DFT results

As2O2S in P21212
functional: r²SCAN+rVV10
magnetization M: 0.0 μ_B/atom

Rb6HCl3 in P3m1, No. 156
functional: r²SCAN+rVV10
magnetization M: 0.0 μ_B/atom

K3LaBi2 in P21/m, No. 11
functional: r²SCAN+rVV10
magnetization M: 0.0 μ_B/atom

Zr5Sn3S in P63/mcm, No. 193
functional: r2SCAN meta-GGA
magnetization M: 0.0 μ_B/atom

La2LuAl in P4/mmm, No. 123
functional: r2SCAN meta-GGA
magnetization M: 0.0 μ_B/atom

Bi2ThO4F2 in C2/m, No. 12
functional: r2SCAN meta-GGA
magnetization M: 0.0 μ_B/atom

Y2Se3 in C2/m
functional: HSE06 hybrid DFT
magnetization M: 0.0 μ_B/atom

CaSnSe2 in R-3m, No. 166
functional: r²SCAN+rVV10
magnetization M: 0.0 μ_B/atom

ThRh in Pm-3m, No. 221
functional: r²SCAN+rVV10
magnetization M: 0.0 μ_B/atom

BaSi2 in I41/amd
functional: r²SCAN+rVV10
magnetization M: 0.0 μ_B/atom

TlCuMn2Te4 in Cmcm
functional: r²SCAN+rVV10
magnetization M: 1.0 μ_B/atom

Na2Bi2Fe3F17 in P-1, No. 2
functional: r²SCAN+rVV10
magnetization M: 0.0 μ_B/atom

TlAu3Se2 in C2/m
functional: DFT (PBEsol)
magnetization M: 0.0 μ_B/atom

Ta2PdSi in I4/mcm
functional: DFT (PBE)
magnetization M: 0.0 μ_B/atom

elpasolite Rb2KFeF6
functional: r²SCAN+U
remark: the magnetic order is undecided
magnetization M: 0.5 μ_B/atom

MgInCl3 in Pm-3m
functional: r2SCAN meta-GGA
magnetization M: 0.0 μ_B/atom

CsCu4S3 in P4/mmm, No. 123
functional: r²SCAN+rVV10
magnetization M: 0.0 μ_B/atom

Mn2FeRuGe2 in P-4m2
functional: r2SCAN meta-GGA
magnetization M: 0.0 μ_B/atom

Rb2NaAlSb2 in Ibam, No. 72
functional: DFT (PBE)
magnetization M: 0.0 μ_B/atom

NpBe2Si2 in C2/m
functional: r2SCAN meta-GGA
remark: the magnetic order is undecided
magnetization M: 0.0 μ_B/atom

CaAu7Si2 in Cmmm, No. 65
functional: r2SCAN meta-GGA
magnetization M: 0.0 μ_B/atom

(H3O)NO3 in R3, No. 146
functional: r²SCAN+D3
magnetization M: 0.0 μ_B/atom

LiSr2IO6 in Fm-3m, No. 225
functional: DFT (PBE)
magnetization M: 0.0 μ_B/atom

delta-AlO(OH) in Pmn21, No. 31
functional: HSE06 hybrid DFT
magnetization M: 0.0 μ_B/atom